{"formula": "BaCaPa2O7", "sg": "I-4m2", "xc": "r2SCAN shifted to the HSE06 gap + spin-orbit coupling", "absorption threshold for vertical transitions at α = 1 μm⁻¹ [eV]": 5.03, "calculated absorption threshold measured from the band-gap energy [eV]": 0.46, "absorption threshold for vertical transitions at α = 10 μm⁻¹ [eV]": 5.78, "589 nm absorption coefficient due to k-conserving transitions [per μm]": 0.00, "η_max of an ideal 0.5 μm thick solar cell (direct transitions only) [%]": 0.0}
{"formula": "RbNaRe2O8", "sg": "C2/m", "xc": "r2SCAN shifted to the HSE06 gap", "absorption threshold for vertical transitions at α = 1 μm⁻¹ [eV]": 5.87, "calculated absorption threshold measured from the band-gap energy [eV]": 0.05, "absorption threshold for vertical transitions at α = 10 μm⁻¹ [eV]": 5.90, "589 nm absorption coefficient due to k-conserving transitions [per μm]": 0.00, "η_max of an ideal 0.5 μm thick solar cell (direct transitions only) [%]": 0.0}